Compound & Symmetry & System & Theory & Eu isomer shift δ (vs. EuF3) [mm/s] & e²qQ for Eu [mm/s] & EFG Vzz (Eu) [×10²¹ V/m²] & Asymmetry parameter of the electric field gradient at Eu \\
\hline
orthorhombic barium europium manganese sulfide BaEuMnS3 & Cmcm & recoil-free γ-ray resonance absorption by europium-151 & r²SCAN+rVV10 & -9.3 & 3.63 & 2.89 & 0.21 \\
orthorhombic cerium europium aluminum oxide CeEuAl3O7 & Cmm2 & recoil-free γ-ray resonance absorption by europium-151 & r2SCAN meta-GGA & -12.9 & -18.70 & -14.9 & 0.05 \\